[DFT (r2SCAN)] Sc2Ni3Rh in R-3m: energy above hull = 52 meV/atom, cohesive energy = 5.15 eV/atom, states at Fermi level = 0.92 per eV per atom, unenhanced Sommerfeld coefficient = 12.96 mJ/(mol K²), density = 7.24 g/cm³
[r2SCAN+rVV10] amorphous Sn47Zn39In8Ge6 oxide (remark: a learned potential made the glass): vibrational entropy at 300 K = 2.54 k_B per atom, zero-point energy = 65.2 meV/atom
[DFT (r2SCAN)] Zr2Pd3Au4 in C2/m: energy above hull = 10 meV/atom, cohesive energy = 4.78 eV/atom, states at Fermi level = 0.34 per eV per atom, unenhanced Sommerfeld coefficient = 7.29 mJ/(mol K²), density = 13.88 g/cm³, formation energy with spin-orbit coupling = -0.646 eV/atom
[DFT (r2SCAN)] Zr2PdPtAl2 in P-6m2: energy above hull = 89 meV/atom, cohesive energy = 5.61 eV/atom, states at Fermi level = 0.57 per eV per atom, unenhanced Sommerfeld coefficient = 8.04 mJ/(mol K²), density = 8.66 g/cm³, formation energy with spin-orbit coupling = -0.881 eV/atom
[r2SCAN+rVV10] Ni2HfTe3 in P21/m: energy above hull = 60 meV/atom, cohesive energy = 4.55 eV/atom, states at Fermi level = 0.64 per eV per atom, unenhanced Sommerfeld coefficient = 9.06 mJ/(mol K²), density = 7.90 g/cm³, formation energy with spin-orbit coupling = -0.545 eV/atom
[DFT (r2SCAN)] Y4InGe3 in Pmm2: energy above hull = 45 meV/atom, cohesive energy = 4.69 eV/atom, states at Fermi level = 0.52 per eV per atom, unenhanced Sommerfeld coefficient = 9.84 mJ/(mol K²), density = 5.93 g/cm³
[DFT (r2SCAN)] YZrPt2 in Amm2: energy above hull = 55 meV/atom, cohesive energy = 6.52 eV/atom, states at Fermi level = 0.68 per eV per atom, unenhanced Sommerfeld coefficient = 6.44 mJ/(mol K²), density = 11.58 g/cm³, formation energy with spin-orbit coupling = -1.205 eV/atom
[DFT (r2SCAN)] Mn5Co in Cmmm: vibrational entropy (50 K) = 12.0 J/(mol K), vibrational entropy (100 K) = 53.4 J/(mol K), vibrational entropy (200 K) = 132.0 J/(mol K), vibrational entropy (298 K) = 186.0 J/(mol K), vibrational entropy (600 K) = 287.4 J/(mol K), vibrational entropy (1000 K) = 363.0 J/(mol K)
[DFT (r2SCAN)] Nb5Ir4Zn in P4/mmm: cohesive energy = 6.69 eV/atom, states at Fermi level = 0.79 per eV per atom, unenhanced Sommerfeld coefficient = 18.5 mJ/(mol K²), density = 13.58 g/cm³, formation energy with spin-orbit coupling = -0.479 eV/atom
[r2SCAN+rVV10] non-crystalline 70.8SnO2·12.4Ga2O3·16.9ZnO (remark: a learned potential made the glass): vibrational entropy at 300 K = 2.39 k_B per atom, zero-point energy = 68.1 meV/atom
[DFT (r2SCAN)] Cu3Sn in P63/mmc: energy above hull = 26 meV/atom, cohesive energy = 3.71 eV/atom, states at Fermi level = 0.25 per eV per atom, unenhanced Sommerfeld coefficient = 2.32 mJ/(mol K²), density = 9.14 g/cm³, formation energy with spin-orbit coupling = 0.028 eV/atom [measured: Cu3Sn (orthorhombic Cu3Ti type, Pmmn): density = 8.9 g/cm³; Cu3Sn (ε): formation enthalpy = -31 kJ/mol, or -0.081 eV/atom (298 K)]
[DFT (r2SCAN)] ZrAlC2 in P4/mmm: entropy at 298.15 K = 80.28 J/(mol K)